Simulation summary

Within DFT (r2SCAN), Ba2AlUS6 (Fm-3m) is found to have a calculated energy band gap of 0.9 eV.
Within r2SCAN+rVV10, HfTi4Te8 (C2) is found to have a calculated energy band gap of 0.0 eV.
Ga2Te3 (gallium(III) telluride) (Imm2) was studied in r2SCAN+rVV10, where its calculated energy band gap equals 0.5 eV. When Ga2Te3 (sphalerite, F-43m) is measured, the band gap is 1.35 eV (298 K).
Within HSE06+D3, P4Se3 (tetraphosphorus triselenide) (Pnma) is found to have a calculated energy band gap of 2.1 eV.
Within DFT (LDA), Co2PtAl4 (R-3m) (R-3m order with 50% unlike pairs) is found to have a calculated energy band gap of 0.0 eV.
Within hybrid DFT (HSE06), Mg3Zn3S4Se2 (P3m1) (-1% uniaxial strain along [1-100]) is found to have a calculated energy band gap of 3.0 eV.
Within hybrid DFT (HSE06), Rb2TeO4 (rubidium tellurate) (C2/m) is found to have a calculated energy band gap of 4.6 eV.
CaMgIn4S8 (R3m) was studied in hybrid DFT (HSE06), where its calculated energy band gap equals 1.5 eV.